## amorphous Zn60In24W16 oxide
r2SCAN+rVV10 results
remark: a learned potential made the glass
harmonic heat capacity at 100 K: 0.190 kJ/(kg K)
harmonic heat capacity at 150 K: 0.268 kJ/(kg K)
harmonic heat capacity at 200 K: 0.326 kJ/(kg K)
harmonic heat capacity at 250 K: 0.369 kJ/(kg K)
harmonic heat capacity at 300 K: 0.400 kJ/(kg K)
harmonic heat capacity at 400 K: 0.439 kJ/(kg K)

## tetragonal LaRhSi2Zn (No. 119)
DFT-r2SCAN results
unscreened Drude ħω_p: 4.08 eV
smallest eigenvalue of the unscreened plasma frequency tensor: 3.79 eV
position of the lowest plasmon resonance: 15.20 eV
fraction of incident sunlight absorbed by an opaque specimen: 47 %
visible light transmittance of a 10 nm film: 27 %
spectral width of the hyperbolic regime: 0.00 eV

## monoclinic Cr5KO8 (No. 12)
r2SCAN+U results
largest magnetic moment from the spin density integrated over an atomic sphere: 2.41 μB

## InNZr2 MAX phase, [0001] axis strained by +1%, remaining dimensions unchanged
r2SCAN+SOC results
mean density of states in a window of roughly ±0.2 eV centred on EF: 0.407 states/eV per atom
ΔE vs. the undeformed cell: 1.273 meV per atom
uniaxial stress (tension positive): 2.277 GPa

## tetragonal AuLa2Pt3Si4 (No. 115)
DFT-r2SCAN results
R at λ = 450 nm: 41 %
R at λ = 550 nm: 44 %
R at λ = 633 nm: 45 %
R at λ = 650 nm: 45 %

## orthorhombic AgGaLa2Te5 (No. 36)
r2SCAN+rVV10 results
bulk modulus divided by modulus of rigidity: 2.28
speed of sound (longitudinal): 3.40 km s⁻¹
S-wave velocity VS: 1.79 km s⁻¹
mean sound velocity vm: 2.00 km s⁻¹
θ_Debye: 191 K
κL,min: 0.40 W/mK

## triclinic Ag2AsCuO4 (No. 1)
r2SCAN with spin–orbit coupling results
remark: The undoped crystal's own electrons and holes change the coefficient by 10 μV/K or more up to 10¹⁸ per cm³ at 300 K, up to 10²⁰ at 600 K and up to 10²¹ at 900 K, and the second set's often at heavier doping and lower temperature too. Those values, of which some even have their sign reversed, hang on the gap, and on giving electrons and holes the same relaxation time. r2SCAN usually makes a gap too narrow. HSE06 gives these bands a gap of 1.07 eV
undoped Seebeck coefficient along the best-conducting direction at 300 K: -391 μV K⁻¹
undoped Seebeck coefficient along the best-conducting direction at 600 K: -238 μV K⁻¹
undoped Seebeck coefficient along the best-conducting direction at 900 K: -194 μV K⁻¹
Seebeck coefficient S of the undoped material at 300 K along the axis of second-highest conductivity: -188 μV K⁻¹
Seebeck coefficient S of the undoped material at 600 K along the axis of second-highest conductivity: -137 μV K⁻¹
Seebeck coefficient S of the undoped material at 900 K along the axis of second-highest conductivity: -131 μV K⁻¹

## monoclinic AgBiS3Sr (No. 11)
r2SCAN with spin–orbit coupling results
valence-band spin splitting: 0.00 meV
coefficient α of the SOC-induced valence-band spin splitting: 0.00 eV Å
spin splitting of the conduction band: 0.00 meV
conduction-band spin-splitting constant α: 0.00 eV Å

## hexagonal AsFeNb (No. 189)
PET-OMat-S (machine-learned potential) results
remark: not the ground state
second-order elastic constant C44: 87.00 GPa
Poisson's ratio (Hill): 0.294
longitudinal acoustic velocity (polycrystalline average): 5.391 km s⁻¹
speed of sound (shear waves, polycrystal): 2.912 km s⁻¹
Debye temperature ΘD from the average sound velocity: 398.4 K

## monoclinic Cd3Ge2K2S8 (No. 5)
r2SCAN+rVV10 results
number of 3p electrons per potassium atom in filled states: 6.0
DOS-weighted average of E − E_VBM over occupied K 3p states: -12.47 eV
number of 4d electrons per cadmium atom in filled states: 10
DOS-weighted average of E − E_VBM over occupied Cd 4d states: -7.78 eV
number of 4s electrons per germanium atom in filled states: 1.2
DOS-weighted average of E − E_VBM over occupied Ge 4s states: -9.92 eV

## monoclinic Au6GaZn2 (No. 12)
DFT-r2SCAN results
volume: 16.7 A^3/atom

## BaPdZnGe2 (I-4m2)
DFT-r2SCAN results
unsigned quadrupole coupling constant (QCC) of Pd: 10.2 MHz
highest-frequency Pd NQR line: 3.07 MHz
EFG Vzz (Zn): -0.46 ×10²¹ V/m²
zinc electric field gradient (EFG) asymmetry parameter: 0.00
unsigned quadrupole coupling constant (QCC) of Zn: 1.36 MHz
highest-frequency Zn NQR line: 0.409 MHz

## hexagonal CdPdSm (No. 189)
DFT-r2SCAN results
unscreened Drude ħω_p: 3.44 eV
smallest eigenvalue of the unscreened plasma frequency tensor: 2.96 eV
position of the lowest plasmon resonance: 10.78 eV
−ε1/ε2 at 633 nm: 0.18
fraction of incident sunlight absorbed by an opaque specimen: 39 %
visible light transmittance of a 10 nm film: 32 %

## trigonal MoN6Ti5 (No. 164)
DFT (LDA) results
remark: doubtful: it includes the strain energy of another functional's geometry
E_f: -1.91 eV per atom

## CO2 (Pbcn)
G0W0+BSE results
ground-state direct-exciton binding energy: 4.584 eV
BSE refractive index at 589 nm: 1.412
expt.: CO2 (cubic): refractive index 1.4 (at 589 nm, solid CO2)

## Tc2O3Cl4 (C2/m)
r2SCAN+rVV10 results
exfoliation energy (E_exf): 13.0 meV Å⁻²
E_exf per atom: 35 meV per atom
monolayer density of states at the Fermi level: 0.11 per eV per atom
monolayer work function: 6.74 eV
vertical distance between the top and bottom atoms of a layer: 5.83 Å